DFT results

ZrN(100)/ZrS<sub>2</sub> monolayer contact | r²SCAN+rVV10 with HSE06 band edges (remark: this method failed a lab check: a barrier's change between two contacts, against spectra) | Schottky barrier to the conduction band 0.301 eV | Schottky barrier to the valence band 1.69 eV
La (space group P6/mmm) | r²SCAN | reflectance trough wavelength 690 nm | dip reflectivity R<sub>dip</sub> 67 %